{"formula": "orthorhombic AsN", "sg": "Cmc2_1", "xc": "LDA", "volume of the unit cell [Å³]": 108.9, "number of atoms in the cell": 8, "volume per atom [Å³]": 13.62}
{"formula": "NiAl2S4", "sg": "C2/m", "xc": "r2SCAN+rVV10", "volume of the unit cell [Å³]": 270.9, "number of formula units Z": 2, "volume per atom [Å³]": 19.35}
{"formula": "Ti2Si", "sg": "I4/mcm", "xc": "GGA-PBEsol", "volume of the unit cell [Å³]": 181.6, "number of atoms in the cell": 12}
{"formula": "cubic LiVCoAl", "sg": "F-43m", "xc": "PET-OMat-S+D3(BJ) (machine-learned potential)", "volume of the unit cell [Å³]": 183.3, "number of atoms in the cell": 16, "volume per atom [Å³]": 11.46}
{"formula": "monoclinic Ag2TeI8", "sg": "C2/m", "xc": "r2SCAN+rVV10", "volume of the unit cell [Å³]": 901.8, "number of formula units Z": 2}
{"formula": "RbTaF6", "sg": "Fm-3m", "xc": "PET-MAD-S 1.6 (machine-learned potential)", "volume of the unit cell (Z = 4) [Å³]": 838.3}
{"formula": "orthorhombic ordered Sc0.25Ga0.25Al0.5N", "sg": "Cmmm", "xc": "TM", "volume of the unit cell [Å³]": 151.1, "number of atoms in the cell": 16}
{"formula": "tetragonal ordered Mg0.5Zn0.5Sc", "sg": "P4/mmm", "xc": "GGA-PBEsol", "volume of the unit cell [Å³]": 81.64, "number of atoms in the cell": 4, "volume per atom [Å³]": 20.41}